Simulation summary

Within a search for surface states (r²SCAN+rVV10), zincblende InP is found to have a theoretical in-gap extent of unoccupied surface states below the bulk CBM of 0.00 eV, a theoretical energy by which filled surface states extend into the bandgap of 0.00 eV and a theoretical total extent of surface states into the band gap of 0.00 eV.